Ir3Co, (100) film, about 8 Å thick, with Ni for the outermost Co
functional: PBEsol+DMFT
Sommerfeld coefficient γ: 21.572 mJ/(mol K²)

CaMgIn6 (P4/mmm)
functional: r2SCAN meta-GGA
E_hull: 33 meV atom⁻¹
cohesive energy E_c: 2.50 eV per atom
D(E_F): 0.45 per eV per atom
band value of the electronic specific heat coefficient: 8.48 mJ/(mol K²)
ρ: 6.23 g cm⁻³

cubic CsK2Bi (Fm-3m, #225)
functional: r2SCAN meta-GGA
lowest zone-center optical phonon frequency (negative if imaginary): 45.06 1/cm
isotropically averaged linear thermal expansion coefficient (TEC) at 300 K: 42.58 ppm/K
Grüneisen constant γ at 300 K: 1.709
isobaric heat capacity C_p at T = 300 K: 105.12 J/(mol K)
S at 298.15 K: 223.44 J/(mol K)

rhombohedral HgInAsSe (R3m, #160)
functional: r²SCAN+rVV10, harmonic
upper edge divided by lower edge of the lowest-frequency gap in the r2SCAN phonon spectrum (set to 1 without a gap): 1.11
zero-point vibrational energy (ZPVE) from the r2SCAN meta-GGA: 23.0 meV atom⁻¹
r²SCAN-calculated S_vib at 298 K: 180.4 J/(mol K)

orthorhombic HfFe2Al (Immm, #71)
functional: PBEsol+DMFT
Sommerfeld coefficient γ: 25.444 mJ/(mol K²)

hexagonal YIrAs (P-62m, #189)
functional: r2SCAN meta-GGA
E_hull: 120 meV atom⁻¹
cohesive energy E_c: 5.80 eV per atom
D(E_F): 0.38 per eV per atom
band value of the electronic specific heat coefficient: 2.67 mJ/(mol K²)
ρ: 10.8 g cm⁻³
SOC-corrected formation energy: -1.076 eV per atom

monoclinic La3PtGe3 (C2/m, #12)
functional: r2SCAN meta-GGA
E_hull: 14 meV atom⁻¹
cohesive energy E_c: 5.21 eV per atom
D(E_F): 0.32 per eV per atom
band value of the electronic specific heat coefficient: 5.32 mJ/(mol K²)
ρ: 7.78 g cm⁻³
SOC-corrected formation energy: -1.046 eV per atom

tetragonal Ba2Zn4Sn3Ge (P-4m2, #115)
functional: r2SCAN meta-GGA
E_hull: 18 meV atom⁻¹
cohesive energy E_c: 2.81 eV per atom
D(E_F): 0.28 per eV per atom
band value of the electronic specific heat coefficient: 6.5 mJ/(mol K²)
ρ: 6.50 g cm⁻³
SOC-corrected formation energy: -0.444 eV per atom

RhPd2Pt9 (P4/mmm)
functional: r2SCAN meta-GGA
E_hull: 4 meV atom⁻¹
cohesive energy E_c: 5.43 eV per atom
D(E_F): 1.52 per eV per atom
band value of the electronic specific heat coefficient: 43.0 mJ/(mol K²)
ρ: 18.94 g cm⁻³
SOC-corrected formation energy: -0.031 eV per atom

monoclinic Ba3Fe2ScO8 (P2/c, #13)
functional: r²SCAN+U
E_hull: 59 meV atom⁻¹
D(E_F): 0.34 per eV per atom
band value of the electronic specific heat coefficient: 11.2 mJ/(mol K²)
ρ: 5.27 g cm⁻³

AuIn2 with 1 of 7 Au atoms replaced by Fe and 1 of 14 In atoms by Ga
functional: r2SCAN meta-GGA
relative formation volume ΔV_f/V_elements: 0.630 %
heat of formation (ΔH_form): -0.236 eV/atom
energy relative to competing phases: 0.042 eV/atom

ZrFeRhGa (F-43m), -0.75% biaxial strain in the (001) plane
functional: PBEsol+DMFT
Sommerfeld coefficient γ: 1.608 mJ/(mol K²)

hexagonal Zr3GeN2 (P63/mmc, #194)
functional: r2SCAN meta-GGA
E_hull: 102 meV atom⁻¹
cohesive energy E_c: 6.58 eV per atom
D(E_F): 0.30 per eV per atom
band value of the electronic specific heat coefficient: 4.32 mJ/(mol K²)
ρ: 7.14 g cm⁻³

Ag2Au3Zn2 (C2/m)
functional: r2SCAN meta-GGA
E_hull: 43 meV atom⁻¹
cohesive energy E_c: 2.83 eV per atom
D(E_F): 0.24 per eV per atom
band value of the electronic specific heat coefficient: 3.99 mJ/(mol K²)
ρ: 13.48 g cm⁻³
SOC-corrected formation energy: -0.126 eV per atom

monoclinic Rb3CaCe2S6 (C2/m, #12)
functional: r²SCAN+rVV10
E_hull: 0.0 meV atom⁻¹
cohesive energy E_c: 4.71 eV per atom
D(E_F): 0.90 per eV per atom
band value of the electronic specific heat coefficient: 25.3 mJ/(mol K²)
ρ: 3.74 g cm⁻³

orthorhombic potassium beryllium phosphate (KBePO4) (Pna21, #33)
functional: r2SCAN meta-GGA
constant-volume heat capacity at 50 K: 20.3 J/(mol K)
constant-volume heat capacity at 100 K: 48.3 J/(mol K)
constant-volume heat capacity at 200 K: 84.7 J/(mol K)
constant-volume heat capacity at 298 K: 110.6 J/(mol K)
constant-volume heat capacity at 600 K: 149.1 J/(mol K)
constant-volume heat capacity at 1000 K: 163.8 J/(mol K)

tetragonal Cu2VTe4 (P-42m, #111)
functional: PBEsol+DMFT
Sommerfeld coefficient γ: 12.040 mJ/(mol K²)

α-titanium (Ti) (P63/mmc, #194), +3% shear strain between [11-20] and [1-100]
functional: PBEsol+DMFT
Sommerfeld coefficient γ: 2.855 mJ/(mol K²)
lab value: unstrained Ti (α, A3, P63/mmc): Sommerfeld coefficient 3.3 mJ/(mol K²)

orthorhombic TiIrSi (Pnma, #62)
functional: r2SCAN meta-GGA
E_hull: 0.0 meV atom⁻¹
cohesive energy E_c: 6.56 eV per atom
D(E_F): 0.75 per eV per atom
band value of the electronic specific heat coefficient: 5.31 mJ/(mol K²)
ρ: 10.27 g cm⁻³
SOC-corrected formation energy: -1.062 eV per atom

tetragonal FeNiZn2 (P4/mmm, #123)
functional: r2SCAN meta-GGA
E_hull: 57 meV atom⁻¹
cohesive energy E_c: 3.18 eV per atom
D(E_F): 0.41 per eV per atom
band value of the electronic specific heat coefficient: 3.84 mJ/(mol K²)
ρ: 8.41 g cm⁻³

orthorhombic Ba2PtGa5 (Cmcm, #63)
functional: r2SCAN meta-GGA
E_hull: 78 meV atom⁻¹
cohesive energy E_c: 3.58 eV per atom
D(E_F): 0.27 per eV per atom
band value of the electronic specific heat coefficient: 5.12 mJ/(mol K²)
ρ: 7.11 g cm⁻³
SOC-corrected formation energy: -0.575 eV per atom

tetragonal IrPd3 (I4/mmm, #139)
functional: r2SCAN meta-GGA
E_hull: 153 meV atom⁻¹
cohesive energy E_c: 4.70 eV per atom
D(E_F): 1.47 per eV per atom
band value of the electronic specific heat coefficient: 13.84 mJ/(mol K²)
ρ: 14.51 g cm⁻³
SOC-corrected formation energy: 0.127 eV per atom

orthorhombic BaInP (Pnma, #62)
functional: r²SCAN+rVV10
E_hull: 0.0 meV atom⁻¹
cohesive energy E_c: 3.77 eV per atom
D(E_F): 0.06 per eV per atom
band value of the electronic specific heat coefficient: 0.39 mJ/(mol K²)
ρ: 5.24 g cm⁻³

tetragonal Ag2BeSnTe4 (I-42m, #121)
functional: r²SCAN+rVV10
constant-volume heat capacity at 50 K: 93.6 J/(mol K)
constant-volume heat capacity at 100 K: 145.6 J/(mol K)
constant-volume heat capacity at 200 K: 178.4 J/(mol K)
constant-volume heat capacity at 298 K: 188.8 J/(mol K)
constant-volume heat capacity at 600 K: 196.8 J/(mol K)
constant-volume heat capacity at 1000 K: 198.4 J/(mol K)